DFT results

According to r2SCAN, CuInS2 (Pna2_1, #33) (at 300 kelvin) has a cubic forces at classical thermal displacements percent of harmonic of 22, a four phonon percent of heat carrying phonons scattering of 21 and a tunnelling percent of conductivity of 2.